DFT results

We ran r2SCAN on intermetallic La6Zn5Al (space group Cmmm, #65) and found that its resistivity times mean free path along worst axis is 17.3 ×10⁻¹⁶ Ω m².
We ran r2SCAN on intermetallic Ti3Nb3Au2 (space group R32, #155) and found that its reflectance (450 nm) is 64 %, its reflectance (550 nm) is 65 %, its reflectance (633 nm) is 69 % and its reflectance (650 nm) is 69 %.
We ran isotropic Eliashberg theory in r2SCAN on Hf3Ti2TaN6 (space group Cm) and found that its superconducting temperature by isotropic Eliashberg theory is 12.1 K.
When amorphous Zr69Y31 oxide is calculated with r2SCAN+rVV10 (remark: a learned potential made the glass), the density is 5.39 g/cm³.
When YCu6O8Br (space group Fm-3m, #225) is calculated with r2SCAN, the formation energy is -1.26 eV/atom.
When Ca3RuN3 (calcium ruthenium nitride) (space group P63/m, #176) is calculated with r2SCAN, the largest spin moment within a sphere is 0.53 μB.
When ordered Mg0.5Hg0.5Te (space group R3m, #160) is calculated with derived from first-order quasi-harmonic phonons in HSE06 (with r2SCAN's k-mesh correction), the thermoelastic relaxation strength at 300 K by HSE06 is 4.09 parts per thousand.
We ran r2SCAN on the (10-1) surface of Na3BS3 (space group C2/c) (ending in Na over S) and found that its surface energy is 0.27 J/m2.
When cubic potassium metatantalate (initialized in Pm-3m symmetry) is calculated with HSE06, the calculated band gap is 3.52 eV. As measured, it has a band gap of 3.5 eV (perovskite).
We ran HSE06 on K3CeZr2Se6 (space group C2/m) and found that its calculated band gap is 0.00 eV.
We ran HSE06 on intermetallic Be8Ta3Ti (space group Fmmm, #69) (remark: without LO-TO splitting) and found that its highest zone-center phonon frequency is 726 cm-1.
When Ga at the Si position (Ga_Si) in α-trisilicon tetranitride (space group P31c, #159) (Wyckoff 6c, x = 0.09, y = 0.83, z = 0.29) is calculated with DD-RSH-CAM (remark: further charges may be stable), the transition level above valence band (+1/0) is 0.59 eV, the transition level below conduction band (+1/0) is 6.71 eV, the transition level above valence band (0/-1) is 1.51 eV and the transition level below conduction band (0/-1) is 5.78 eV.